{"formula": "GeSi7", "sg": "R-3m", "xc": "r2SCAN, of the electrons alone, at long wavelengths", "Δn": 0.009, "real part of the refractive index": 3.469}
{"formula": "Sr2MgCrN4", "sg": "Pmmn", "xc": "r2SCAN meta-GGA", "me* along a [m₀]": 0.89, "effective mass of electrons along the crystallographic b axis [m₀]": 0.92, "electron effective mass along [001] [m₀]": 4.5}
{"formula": "MnFePd2", "sg": "I4/mmm", "case": "fixed TiFePd2 cell", "xc": "PBEsol+SOC", "average DOS within approximately ±0.2 eV of the Fermi level [states/eV per atom]": 0.932, "largest local spin magnetic moment μ_spin [μB]": 3.656, "maximum magnitude of the site-projected orbital moment [μB]": 0.075}
{"formula": "MgCd2Se2S", "sg": "Cmc21", "case": "Va_Cd", "xc": "r2SCAN+rVV10 with HSE06 band edges", "zero-phonon line for electron capture in charge state -1 [eV]": 1.02, "Franck-Condon shift dFC for capture of an electron by a center of charge -1 [eV]": 0.47, "average phonon energy for electron capture in charge state -1 [meV]": 20, "lower bound on the electron–phonon coupling strength (Huang–Rhys S) for electron capture at defect charge -1": 23.2, "classical CC-diagram barrier to nonradiative electron trapping by a defect of charge -1 [eV]": 0.16, "emission peak energy for radiative electron capture in charge state -1 [eV]": 0.55}
{"formula": "Nb2Mo5W", "sg": "I4/mmm", "xc": "LAK", "remark": "doubtful: it includes the strain energy of another functional's geometry", "E_mix (ref. NbW3 and NbMo3, both P4/mmm) [meV/atom]": -10.76}
{"formula": "film of tetragonal Ir3Si (001) on orthorhombic antiperovskite Sr3SiO (010)", "xc": "r2SCAN+rVV10", "shortest interatomic distance across the interface [angstrom]": 1.96, "interface dipole [eV]": 2.94}
{"formula": "Cs2AuCuTeSe", "sg": "C2/m", "case": "(2+2) SL", "xc": "PET-OMat-S+D3(BJ) (machine-learned potential)", "atomic volume [Å³ per atom]": 39}
{"formula": "Sc2N", "sg": "P-3m1", "xc": "GGA-PBEsol", "atomic volume [Å³ per atom]": 16}
{"formula": "Sr2Pd2Al", "sg": "Fdd2", "xc": "r2SCAN meta-GGA", "orbital-resolved DOS at EF for Sr 4d (eV⁻¹ per Sr atom)": 0.42, "orbital-resolved DOS at EF for Pd 4d (eV⁻¹ per Pd atom)": 0.19, "orbital-resolved DOS at EF for Al 3p (eV⁻¹ per Al atom)": 1.06}
{"formula": "Y2MnAl3", "sg": "R-3m", "xc": "r2SCAN meta-GGA", "shear modulus G [GPa]": 61.1, "modulus of elasticity [GPa]": 146, "negative ratio of transverse to axial strain": 0.19, "calculated density [g/cm^3]": 4.32, "K [GPa]": 79.0, "universal anisotropy": 0.01}
{"formula": "TaNiPd2", "sg": "Pmmn", "xc": "r2SCAN meta-GGA", "interband part of Im ε(ω) at a photon energy of 0.5 eV": 33, "interband part of Im ε(ω) at a photon energy of 0.75 eV": 25, "interband part of Im ε(ω) at a photon energy of 1 eV": 28, "interband part of Im ε(ω) at a photon energy of 1.25 eV": 24, "interband part of Im ε(ω) at a photon energy of 1.5 eV": 27, "interband part of Im ε(ω) at a photon energy of 2 eV": 30}
{"formula": "KLiNpSe3", "sg": "P21/m", "xc": "r2SCAN+rVV10", "energy above the ground-state hull [meV/atom]": 25, "cohesive energy of the solid [eV/atom]": 4.16, "calculated density [g/cm^3]": 5.13, "SOC-corrected formation energy [eV/atom]": -1.561}
{"formula": "Sr2MgSbO6", "sg": "Fm-3m", "xc": "r2SCAN meta-GGA", "volume-specific absorption cross-section σ_abs/V of a small sphere in H₂O (400–700 nm) [μm²/μm³]": 1.1, "volume-specific absorption cross-section σ_abs/V of a small sphere in H₂O (700–1350 nm) [μm²/μm³]": 19}
{"formula": "Y2MgPd2", "sg": "P4/mbm", "xc": "r2SCAN meta-GGA", "(ρλ)_max (worst transport axis) [×10⁻¹⁶ Ω m²]": 17.2}
{"formula": "spodumene (LiAlSi2O6)", "xc": "GGA-PBEsol", "elastic stiffness c33 [GPa]": 264, "elastic stiffness c44 [GPa]": 94.1, "elastic stiffness c66 [GPa]": 79.8}
{"formula": "Nb2Cu3Ag", "sg": "P-6m2", "xc": "GGA-PBEsol", "formation enthalpy [eV/atom]": 0.1}